Calculated properties

At the r2SCAN+U level, erbium cobaltite perovskite (at T = 600 K) shows a phononic part of the thermal conductivity of 5.1 W/m-K, an isotopically pure lattice thermal conductivity of 5.1 W/m-K, a κ<sub>L</sub> at 100 nm grain size of 3.8 W/m-K, a lattice thermal diffusivity of 1.3 mm²/s, a C<sub>V</sub> of 3.80 MJ/(m³ K) and a heat-capacity-weighted anharmonic phonon linewidth as a percentage of frequency of 2.8. According to WC, NbRuIrCu (Pmmm) has an average DOS within approximately ±0.2 eV of the Fermi level of 0.917 states/eV per atom and a mean Fermi velocity ⟨v<sub>F</sub>⟩ of 2.853 10⁵ m/s. According to r2SCAN, TiV intermetallic (P4/nmm, #129) has a Bader volume averaged over Ti sites of 14.6 Å^3 and a Bader volume averaged over V sites of 17.1 Å^3. According to HSE06, antiperovskite Ca3SnO (Pm-3m) has a computed minimum direct band gap of 0.37 eV. According to HSE06+D3(BJ), Nb<sub>4</sub>S<sub>3</sub>Se<sub>5</sub> (P3m1, #156) (-1.2% uniaxial strain parallel to [1-100]) has an average DOS within approximately ±0.4 eV of the Fermi level of 0.599 states/eV per atom, a strain energy per atom of 1.448 meV/atom and a uniaxial stress (tension positive) of -1.997 GPa. According to HSE06, La<sub>2</sub>InCd intermetallic (P4/mmm, #123) has a lowest optical-branch frequency at the BZ center (negative for an imaginary mode) of 76.63 cm^-1. According to r2SCAN+rVV10 with HSE06 band edges, the Pt(111)–tetragonal zirconia-structured ZrO<sub>2</sub>(001) interface has a barrier height Φ<sub>Bn</sub> of 2.01 eV. At the r2SCAN level, Zn<sub>3</sub>TeS<sub>2</sub> (Cc, #9) shows a dominant Raman mode frequency of 165 cm^-1, an area fraction of the most intense Raman line in per cent of 31, a Raman efficiency of the strongest peak of 190 ×10⁻⁹ per cm per sr, a total Raman efficiency S<sub>tot</sub> of 610 ×10⁻⁹ per cm per sr and a ⟨ε<sub>∞</sub>⟩ of 6.35. At the r2SCAN level, Ta2MoCo (P4/mmm) shows a mean Bader effective charge Q<sub>B</sub> of Ta of 0.75 e, a mean Bader effective charge Q<sub>B</sub> of Mo of -0.62 e and a mean Bader effective charge Q<sub>B</sub> of Co of -0.87 e. At the r2SCAN level, Pd5BH4 (C2/m) shows a ΔH<sub>f</sub> of -0.11 eV/atom. According to r2SCAN with HSE06 band edges, a Zr dopant on a La site (Zr<sub>La</sub>) in tetragonal lanthanum vanadate (under the most favorable growth conditions for the defect) (remark: further charges may be stable) has a formation energy at the VBM for charge state +1 of -2.37 eV and a formation energy at the VBM for charge state 0 of 1.34 eV. According to r2SCAN, sodium silver copper fluoride (Na<sub>3</sub>Ag<sub>3</sub>CuF<sub>8</sub>) (C2/m, #12) has a hole effective density of states (Nv) at 300 K of 6.6e+20 cm^-3, a splitting between the top valence band and the next same-spin band of 0.14 eV and a depth of the opposite-spin valence-band top below the VBM of 0.20 eV.